Task: estimate the r2SCAN+U result for double perovskite Ba2NiMoO6 (Fm-3m, cubic) (remark: without scattering by spins).
Answer: r2SCAN+U phonon thermal conductivity in the a direction at 300 K from Boltzmann transport theory 6.58 W/mK, b-axis κL at 300 K from the phonon BTE with r2SCAN+U 6.58 W/mK, κph ∥ c (300 K, BTE, r2SCAN with Hubbard U) 6.58 W/mK, r2SCAN+U Boltzmann-transport lattice thermal conductivity κl along the highest-κ direction at 300 K 6.58 W/mK and r2SCAN+U BTE mean phonon thermal conductivity at 300 K neglecting phonon-isotope scattering 6.69 W/mK